Calculated properties

Ca1 Ga1 Mg1 (Pmmn) | r2SCAN meta-GGA | nearest neighbours (Mg–Ga) 2.85 Å | nearest neighbours (Ca–Ga) 3.17 Å
CFTSe (Cu2FeSnSe4) (I-42m), (110) facet, top layer half a plane of Se, then FeSnSe2, from the bulk band edges | HSE06 hybrid DFT | surface electron affinity 4.54 eV
Li2 O13 V6 (C2/m) | HSE06 hybrid DFT | calculated gap of one spin 4.15 eV
Mn1 Nb1 O6 Sr2 (I4/m) | r2SCAN+U | Curie Weiss temperature -41 K
Ca1 Fe1 O14 P4 V1 (P1) | r2SCAN+U | bulk modulus 66 GPa
Ba1 Br5 Cu1 (C2/c) | r2SCAN+rVV10 | nearest neighbours (Cu–Br) 2.33 Å | nearest neighbours (Ba–Br) 3.25 Å
Co71P18Mo6B5 amorphous alloy | r2SCAN meta-GGA (remark: a learned potential made the glass) | density 8.16 g/cm³
Ca1 Cu2 Ga5 (Immm) | r2SCAN meta-GGA | electrons per atom (filled shells, Cu 3d) 9.7 | band centre from the Fermi level (filled shells, Cu 3d) -3.94 eV | electrons per atom (filled shells, Ga 4s) 1.2 | band centre from the Fermi level (filled shells, Ga 4s) -6.50 eV | electrons per atom (filled shells, Ga 4p) 2.3 | band centre from the Fermi level (filled shells, Ga 4p) -3.89 eV
yttrium fluoride (YF3) (P-3c1) | r2SCAN meta-GGA | electrons per atom (filled shells, Y 4d) 0.9 | band centre from the valence band top (filled shells, Y 4d) -2.62 eV | electrons per atom (filled shells, F 2p) 5.6 | band centre from the valence band top (filled shells, F 2p) -1.72 eV
F6 In1 Tl1 (P-3) | r2SCAN meta-GGA (remark: doubtful: it relaxed to a cell whose proportions differ from the given one's by over 8%) | calculated band gap 3.01 eV
Hg3In2Se5S (R3) | r2SCAN+rVV10 | mean Bader charge (Hg) 0.44 e | mean Bader charge (In) 1.16 e | mean Bader charge (Se) -0.58 e | mean Bader charge (S) -0.76 e
V5S8 (C2/m), Ag substituting for V (site 3 of 3), 1 in 10 | PBEsol+DMFT | largest lasting moment of a d shell in the paramagnet 1.638 μB | largest instantaneous moment of a d shell 2.283 μB
Ti2Fe2Rh2InGa (P-4m2) | r2SCAN meta-GGA | net magnetic moment 0.00 μB/atom
C12H8N4O9 (P-1) | r2SCAN+rVV10 | nearest neighbours (H–O) 1.02 Å | nearest neighbours (H–N) 1.03 Å | nearest neighbours (C–H) 1.08 Å | nearest neighbours (C–O) 1.22 Å | nearest neighbours (O–N) 1.23 Å | nearest neighbours (C–C) 1.37 Å
Pt1 Ta1 (Pmma) | SG4 | lowest optical phonon at the zone centre (negative if imaginary) 68.30 cm⁻¹
F8 Hg2 Rh1 (P-1) | r2SCAN meta-GGA | electrons per atom (filled shells, Hg 5d) 9.9 | band centre from the valence band top (filled shells, Hg 5d) -4.34 eV | electrons per atom (filled shells, Rh 4d) 6.6 | band centre from the valence band top (filled shells, Rh 4d) -3.21 eV | electrons per atom (filled shells, F 2p) 5.6 | band centre from the valence band top (filled shells, F 2p) -3.53 eV